DFT results

Calculations on La2SnTe7 [Cmmm] with DFT-PBEsol yield a phonon-limited electrical resistivity at 300 K in the lowest-resistivity direction of 26.36 uOhm cm, a resistivity anisotropy ρ_max/ρ_min of 52.30, a ρph(77 K) from Ziman's resistivity formula of 8.62 uOhm cm, a phonon-limited TCR at 300 K of 0.341 % per K, a Drude transport lifetime τtr at T = 300 K of 4.7 fs and a ħω_p (PBEsol) of 5.14 eV.